r2SCAN meta-GGA gives Ag2Au2Sn (P4/mbm, No. 127) a partial DOS of Ag 4d states at EF per eV and Ag atom of 0.047, a partial DOS of Au 5d states at EF per eV and Au atom of 0.065, a partial DOS of Sn 5s states at EF per eV and Sn atom of 0.079 and a partial DOS of Sn 5p states at EF per eV and Sn atom of 0.56.

r2SCAN meta-GGA gives Na3PaHf2S6 (C2/m, No. 12) an absolute value of the spin moment μS at the Pa site (SOC included) of 0.67 μ_B and an absolute value of the spin moment μS at the Hf site (SOC included) of 0.20 μ_B.

rev-vdW-DF2 gives EuGe2P2 (R-3m) a formation energy of -0.52 eV/atom.

r2SCAN meta-GGA gives YPt2Zn2 (P21/m, No. 11) a partial DOS of Y 4d states at EF per eV and Y atom of 0.62, a partial DOS of Pt 5d states at EF per eV and Pt atom of 0.18 and a partial DOS of Zn 3d states at EF per eV and Zn atom of 0.008.

r2SCAN meta-GGA predicts that CoPd2Cu (R-3m, No. 166) has an unscreened plasma frequency of 6.40 eV, an RMS Fermi velocity of 4.85 ×10⁵ m/s, a ρ0λ product of 7.42 ×10⁻¹⁶ Ω m², an ωp,min of 5.63 eV, a maximum Drude plasma frequency of 6.76 eV and a ρλ product along the best axis of 6.32 ×10⁻¹⁶ Ω m².

r2SCAN meta-GGA gives Ti3N (P6322, No. 182) (remark: metallic, and in good metals electrons carry most of the heat) an electronic thermal conductivity from the Wiedemann–Franz law at 300 K of 8.5 W/(m·K), a bulk modulus divided by modulus of rigidity of 2.20, a longitudinal elastic wave velocity (vl) of 7.55 km/s, a transverse acoustic velocity of 4.02 km/s, a mean acoustic wave velocity of 4.49 km/s, a Debye temp. of 557 K and a minimum lattice thermal conductivity κ_min of 1.5 W/(m·K).

r2SCAN+rVV10 predicts that the CaF2(111)–Sr(111) interface has an equilibrium interfacial distance d0 of 2.43 Å.

r2SCAN with HSE06 band edges predicts that the point defect O_N in GaAlN2 (Pmc21, No. 26) (2b (0.5 0.34 0.87), allowed μi giving the lowest defect E_form) (remark: further charges may be stable) has an E_form at the VBM (q = +1) of -1.86 eV and an E_form at the VBM (q = -1) of 6.57 eV.

r2SCAN meta-GGA gives Ca2YTaO6 (P21/c) a nearest-neighbour Ta–O distance of 1.98 Å, a nearest-neighbour Y–O distance of 2.23 Å and a nearest-neighbour Ca–O distance of 2.32 Å.

SevenNet-0 (machine-learned potential) predicts that Sr2CdH6 (P-3m1, No. 164) has a polycrystalline shear modulus in the Voigt-Reuss-Hill approximation of 20.79 GPa, an isotropic Young's modulus in the Voigt–Reuss–Hill (VRH) scheme of 53.52 GPa, a C11 of 72.82 GPa, a C12 of 30.73 GPa, a C13 of 28.40 GPa and a C33 of 58.81 GPa.

HISS gives ZrTiNi2Ge4 (P4mm, No. 99) (under 5 GPa) a volume of 14.5 Å^3/atom.

PET-OMat-S (machine-learned potential) predicts that YSc2AlN4 (R-3m, No. 166) (under 6 GPa) has a lowest q = 0 optical phonon frequency ν_opt (minus sign if imaginary) of 139.4 1/cm.

r2SCAN+U gives low-temperature tetragonal Pr2NiO4 a shear modulus of 50.2 GPa, an elastic modulus (E) of 135 GPa, a Poisson's ratio ν of 0.34, a density of 7.17 g/cc, a bulk modulus under hydrostatic loading of 139 GPa and a universal anisotropy index (5G_V/GR + KV/KR − 6) of 5.3.

DFT (PBEsol) gives the (10-10) surface plane of CaRh3Ga2 (P6/mmm, No. 191) a WF of 2.99 eV.

HSE06 hybrid DFT predicts that the (100) surface of GaAlP2 (P-4m2) (ending in AlP over GaP, from the bulk band edges) has a surface electron affinity of 3.62 eV.

r2SCAN meta-GGA predicts that Ba2MnH7 (Cm, No. 8) (with the lattice vectors of Ba2ReH7) has a lowest q = 0 optical phonon frequency ν_opt (minus sign if imaginary) of 33.74 1/cm.